{"compound": "Ga3NAs2", "space_group": "Imm2, No. 44", "method": "PBEsol", "cell volume V (12 atoms) [Å³]": 219.0}
{"compound": "CsO4Cl", "space_group": "P42/nmc", "method": "PBEsol", "cell volume V (12 atoms) [Å³]": 236.5}
{"compound": "Fe4GaAl3", "space_group": "Pmmm", "method": "PBEsol", "cell volume V [Å³]": 92.35, "number of formula units Z": 1}
{"compound": "BaCaHf2O6", "space_group": "I-42m", "method": "PBEsol", "cell volume V (20 atoms) [Å³]": 270.6, "volume per atom [Å³]": 13.53}